Compound; Symmetry; Method; Remark; Result
BaS6; C2/c, monoclinic; r²SCAN; -; "cell volume V 777.6 Å³; number of formula units Z 4"
Mn2NiBe; P4/mmm, tetragonal; r2SCAN+rVV10; -; "cell volume V (Z = 3) 134.5 Å³; volume per atom 11.21 Å³"
ordered Si0.3Ge0.7; I-4m2, tetragonal; GFN1-xTB (tight binding); -; "cell volume V 470.9 Å³; number of atoms in the cell 20"
UNiSn2; P4/nmm; PET-OMat-S (machine-learned potential); not the ground state; "cell volume V 172.6 Å³; number of atoms in the cell 8"
Mg2RuSn; Fm-3m; r²SCAN; -; "cell volume V 285.8 Å³; number of formula units Z 4"
silver titanate; C2/m, monoclinic; r2SCAN+rVV10; -; "cell volume V (24 atoms) 313.7 Å³; volume per atom 13.07 Å³"
Fe2Al3; I4/mmm, tetragonal; r²SCAN; -; "cell volume V 120.9 Å³; number of formula units Z 2"
Na3Pb2; C2/m, monoclinic; PET-OMat-S (machine-learned potential); -; "cell volume V (10 atoms) 316.6 Å³; volume per atom 31.66 Å³"
Ca5GeP2; I4/mcm, tetragonal; r²SCAN; -; "cell volume V 835.8 Å³; number of atoms in the cell 32"
CaPbSn2O6; Pmc21; HSE; -; "cell volume V 258.4 Å³; number of atoms in the cell 20; volume per atom 12.92 Å³"
KRb3I4Br2Cl2; P1; HSE; -; "cell volume V 533.3 Å³; number of formula units Z 1"
magnesium molybdate; I41/amd, tetragonal; r2SCAN+rVV10; -; "cell volume V 296.7 Å³; number of formula units Z 4"
MoNiP8; P-31c; GGA-PBE; -; "cell volume V 297.2 Å³; number of atoms in the cell 20"
Pd5Pt3Te12; Pm; GGA-PBEsol; -; cell volume V (Z = 1) 463.5 Å³
Ta4Nb2C5; R-3m, rhombohedral; r²SCAN; -; "cell volume V (hexagonal axes) 393.0 Å³; number of formula units Z 3"
Tb4GaSbS9; Aea2, orthorhombic; SCAN; -; "cell volume V (Z = 8) 2633 Å³; volume per atom 21.94 Å³"
germania; P-31m, trigonal; HSE; -; cell volume V (9 atoms) 81.81 Å³
Pt2S3Te; Pm; rev-vdW-DF2; -; "cell volume V 119.0 Å³; number of atoms in the cell 6"
Mg4La2AlInO2; I4/mmm; vdW-DF-C09; -; "cell volume V 408.1 Å³; number of atoms in the cell 20; volume per atom 20.41 Å³"
W35C37; P-6m2, hexagonal; r²SCAN; -; cell volume V (Z = 1) 748.1 Å³
NaSc2Zr2C3Cl2; R-3m, rhombohedral; r2SCAN+rVV10; -; cell volume V (hexagonal axes, 30 atoms) 456.3 Å³
In2Ge2ScGaTe6; C2; DFT-LDA; -; "cell volume V 648.8 Å³; number of atoms in the cell 24"
fluorite-type strontium chloride; Fm-3m, cubic; SevenNet-0 (machine-learned potential); -; "cell volume V 350.5 Å³; number of atoms in the cell 12"
Zr2V2GeSi; P4mm, tetragonal; r²SCAN; -; "cell volume V 99.51 Å³; number of formula units Z 1"
Ag; Fm-3m; SCC-DFTB (tight binding); -; "cell volume V 77.06 Å³; number of atoms in the cell 4"
Y2GeI2; C2/m, monoclinic; PBE+D3(BJ); -; "cell volume V 316.9 Å³; number of atoms in the cell 10"
InAl2; R-3m; r²SCAN; -; "cell volume V (hexagonal axes) 208.1 Å³; number of atoms in the cell 9"
rock-salt BaSe; Fm-3m; r²SCAN; -; cell volume V (8 atoms) 296.5 Å³
cubic BaSnO3; Pm-3m; DFT-LDA; -; "cell volume V 68.49 Å³; number of formula units Z 1; volume per atom 13.70 Å³"
C14H12FNO2; Pc, monoclinic; r2SCAN+rVV10; -; cell volume V (60 atoms) 558.0 Å³
barium orthoplumbate; I4/mmm, tetragonal; HSE06+D3; -; "cell volume V 238.3 Å³; number of atoms in the cell 14; volume per atom 17.02 Å³"
RuCo3Ni; R3m, rhombohedral; GGA-PBEsol; -; "cell volume V (hexagonal axes) 166.9 Å³; number of formula units Z 3; volume per atom 11.12 Å³"